First-principles data

compound; space group; case; theory; remark; result
tetragonal Ag₂GaBO₄; I-4; Si-on-Ga substitution (Si_Ga); r²SCAN with HSE06 band edges; -; trap depth E_c − E_t (0/+1) 0.04 eV
monoclinic Mg₆Se₅S; C2/m; S interstitial (Sᵢ), at the defect's most favorable μ limit; r²SCAN with HSE06 band edges; further charges may be stable; energy of defect formation with the Fermi level at the gap centre 1.81 eV
CuBeGaSe3; Cm; Ga on Cu's site, in the growth that favours it most; r²SCAN with HSE06 band edges; further charges may be stable; energy of defect formation with the Fermi level at the gap centre 1.94 eV
layered double perovskite Cs₄Bi₂CdCl₁₂; -; -; r²SCAN+rVV10; -; "convex hull distance ΔE_hull 0.0 meV atom⁻¹; crystal binding energy relative to isolated atoms 3.15 eV atom⁻¹; crystal density 4.08 g/cc; formation energy with SOC -1.771 eV atom⁻¹"
Bi₂Se₃/MoS₂ vdW heterojunction; -; -; r²SCAN+rVV10 with HSE06 band edges; this method failed a lab check: barrier for holes; valence band offset ΔE_v (positive if lower in Bi₂Se₃) 0.0684 eV
RbCeCoF6; Imma; -; r²SCAN+U; -; "average QTAIM charge of Rb 0.92 e; average QTAIM charge of Ce 2.35 e; average QTAIM charge of Co 1.53 e; average QTAIM charge of F -0.80 e"
Sc6CuSn2; P-62m; -; DFT-r2SCAN; -; "reflectance at 450 nm 41 %; reflectance at 550 nm 42 %; reflectance at 633 nm 40 %; reflectance at 650 nm 43 %"
monoclinic Y₂Pd₂Ga₃; C2/m; -; DFT-r2SCAN; metallic, and in good metals electrons carry most of the heat; "B/G ratio 2.41; longitudinal elastic wave velocity (v_l) 4.64 km s⁻¹; transverse acoustic velocity 2.40 km s⁻¹; average sound speed v_avg 2.68 km s⁻¹; Θ_D 300 K; minimum lattice thermal conductivity 0.74 W/(m K)"
P42/mnm RuO2(110) on Fm-3m Li2Te(110); -; -; r²SCAN+rVV10; this method failed a lab check: work of separation; interface separation energy 1.52 J/m^2
rhombohedral Ca₃Pt₈In; R3m; -; DFT-r2SCAN; -; "electric field gradient (EFG) V_zz at indium nuclei 0.52 ×10²¹ V/m²; indium electric field gradient (EFG) asymmetry parameter 0.00; magnitude of C_Q(In) 9.65 MHz; highest zero-field quadrupole resonance frequency of the In nuclei 1.61 MHz"
rhombohedral Sc₃Ag₂Zn₇; R-3m; -; DFT-r2SCAN; -; formation energy per atom -0.3 eV atom⁻¹
tetragonal Ag₄SbTe; P4/mmm; -; DFT-r2SCAN; -; formation energy per atom 0.0 eV atom⁻¹
Cu3AgCd2Ge2Se4Te4; P1; -; DFT-r2SCAN; -; formation energy per atom -0.3 eV atom⁻¹
tetragonal LaRuIrP₂; P4/nmm; -; DFT-r2SCAN; -; "C11 309 GPa; C12 127 GPa; C13 109 GPa; C33 255 GPa; C44 89.1 GPa; C66 99.6 GPa"
rhombohedral Sr₂Au₆AlSi; R-3m; -; DFT-r2SCAN; -; "electric field gradient (EFG) V_zz at strontium nuclei -1.33 ×10²¹ V/m²; strontium electric field gradient (EFG) asymmetry parameter 0.00; magnitude of C_Q(Sr) 9.82 MHz; highest zero-field quadrupole resonance frequency of the Sr nuclei 1.64 MHz; electric field gradient (EFG) V_zz at aluminum nuclei -2.28 ×10²¹ V/m²; aluminum electric field gradient (EFG) asymmetry parameter 0.00"
Pd2Ag5; C2/m; -; DFT-r2SCAN; -; "N_4d(E_F) of Pd in states/(eV·Pd atom) 0.24; N_4d(E_F) of Ag in states/(eV·Ag atom) 0.041"
tetragonal TlPb₄LaSe₆; I4₁/amd; temperature: 300; derived from AMSET without the carriers' screening of phonons (r²SCAN's bands fitted to HSE06's, with spin-orbit coupling), and from the phonons' Boltzmann equation (r²SCAN+rVV10); -; peak p-type ZT at 600 K with the lattice thermal conductivity scaled from 300 K 0.44
cubic BN (110) with a SiC (110) [F-43m] overlayer; -; -; r²SCAN+rVV10 with HSE06 band edges; -; "valence band offset ΔE_v (positive if lower in BN) 1.05 eV; conduction band offset ΔE_c (positive if lower in BN) -2.52 eV"
low-pressure magnesium boron nitride; -; -; r²SCAN, harmonic; -; "softest optical mode frequency at the Γ point (r2SCAN, negative for an unstable mode) 52 cm⁻¹; highest Γ-point phonon frequency without LO-TO splitting (r2SCAN) 1848 cm⁻¹; min. cell-doubling phonon freq. (r2SCAN, imaginary as negative) 28 cm⁻¹; r²SCAN minimum phonon frequency (negative if imaginary, otherwise set to 0) -67 cm⁻¹; r²SCAN maximum phonon frequency ω_max 1848 cm⁻¹"
HfGeO₄ (001) covered by Sc₂O₃ (100); -; -; r²SCAN+rVV10; -; "interface separation energy 1.72 J/m^2; shortest nearest-neighbour distance across the interface 2.01 Å; interfacial dipole -0.604 eV"
cubic lithium hexafluoroarsenate; Fm-3m; -; DFT-r2SCAN; -; lowest Γ-point phonon frequency excluding acoustic modes (imaginary reported as negative) -59.72 cm⁻¹
K2AuAs; Cmcm; -; DFT-r2SCAN; -; "lowest Γ-point phonon frequency excluding acoustic modes (imaginary reported as negative) 43.09 cm⁻¹; mean phonon thermal conductivity κ_ph at a temperature of 300 K 1.012 W/(m K); Tr(κ_L)/3 at 300 K with zero isotopic mass variance 1.014 W/(m K)"
rhombohedral Ga₃SiO₆; R-3; -; DFT-r2SCAN; -; V/N 10 Å3/atom
monoclinic HgPbMn₂Te₄; C2/m; -; DFT (LDA); -; "near-Fermi-level density of states (DOS, window half-width ≈ 0.2 eV) 0.450 states/eV per atom; spin polarisation of the electronic states near the Fermi level 40.22 %; max. atomic spin moment m_s 4.229 Bohr magnetons"
rhombohedral Sc₄Pt₂AuAg; R-3m; neutral missing Pt atom (V_Pt), calculated in a cell of 32 atoms; DFT-PBEsol; -; near-Fermi-level density of states (DOS, window half-width ≈ 0.4 eV) 0.796 states/eV per atom
Hf2NiGe; P21/m; -; DFT-r2SCAN; -; "C_abs/V of a small sphere in water (400–700 nm) 18 μm²/μm³; C_abs/V of a small sphere in water (700–1350 nm) 6.9 μm²/μm³"
C20H16Cl2O4; P-1; -; r²SCAN+rVV10; -; "effective electron mass in the a direction 2.2 mₑ; conduction-band effective mass 11° off the ac-plane normal 24 mₑ"
hexagonal Ti₂InN; P6₃/mmc; calculated at 600 K; DFT-r2SCAN; -; "cubic anharmonicity of the forces at classical thermal amplitudes as a percentage of the harmonic term 20; four-phonon percentage of the total scattering rate of heat-carrying phonons 11; off-diagonal contribution to lattice thermal conductivity in percent 1"
monoclinic SrHf₁₂C₃N₁₂; C2/m; -; DFT-r2SCAN; -; formation energy per atom -1.7 eV atom⁻¹
triclinic C₁₆H₁₁ClO; P1; -; HSE06+D3(BJ); -; "theoretical minimum vertical band gap 3.053 eV; hole effective mass (harmonic mean over directions) 2.582 mₑ"
BaTa2O6; Pbam; -; DFT-r2SCAN; -; "mean on-site interatomic force constant (IFC) for Ba 92 N/m; mean on-site interatomic force constant (IFC) for Ta 515 N/m; mean on-site interatomic force constant (IFC) for O 223 N/m"
Al₂O₃–B₂O₃–Na₂O glass (77 mol% Al₂O₃, 15 mol% B₂O₃, 8 mol% Na₂O); -; -; r²SCAN with HSE06's shift; a learned potential made the glass; "theoretical Tauc optical gap 5.756 eV; n(633 nm) 1.626"